DFT results

WMoGe2Si2 (P4mm) was studied in r2SCAN, where its wavenumber of the lowest-lying optical phonon at the Brillouin zone centre (negative if imaginary) equals 138.8 cm⁻¹.
GaBP2 (P3m1) was studied in SevenNet-l3i5 (machine-learned potential), where its wavenumber of the lowest-lying optical phonon at the Brillouin zone centre (negative if imaginary) equals 137.0 cm⁻¹.
RuZr3N4 (I4/mmm) was studied in PBEsol, where its wavenumber of the lowest-lying optical phonon at the Brillouin zone centre (negative if imaginary) equals -120.8 cm⁻¹.
argutite (germanium dioxide) was studied in PBE, where its wavenumber of the lowest-lying optical phonon at the Brillouin zone centre (negative if imaginary) equals 183.2 cm⁻¹.
NiSn2 (P-3m1) was studied in PBE, where its wavenumber of the lowest-lying optical phonon at the Brillouin zone centre (negative if imaginary) equals 76.93 cm⁻¹.
Within PET-OMAD-S (machine-learned potential), NbAgSi2 (P4/nmm) is found to have a wavenumber of the lowest-lying optical phonon at the Brillouin zone centre (negative if imaginary) of 32.89 cm⁻¹.
Nb3Ru2Al (P4/mmm) was studied in PBEsol, where its wavenumber of the lowest-lying optical phonon at the Brillouin zone centre (negative if imaginary) equals 90.63 cm⁻¹, its ab-plane electron-phonon resistivity at 300 K equals 32.41 μΩ·cm, its phonon-limited resistivity along the c axis at 300 K equals 101.7 μΩ·cm, its e-ph coupling constant equals 0.755 and its mean free path of electrons at 300 K equals 3.893 nm.
IrRhPt2 (P3m1) was studied in PBEsol, where its wavenumber of the lowest-lying optical phonon at the Brillouin zone centre (negative if imaginary) equals 56.56 cm⁻¹, its ab-plane electron-phonon resistivity at 300 K equals 10.94 μΩ·cm, its phonon-limited resistivity along the c axis at 300 K equals 21.34 μΩ·cm, its e-ph coupling constant equals 0.504 and its mean free path of electrons at 300 K equals 4.628 nm.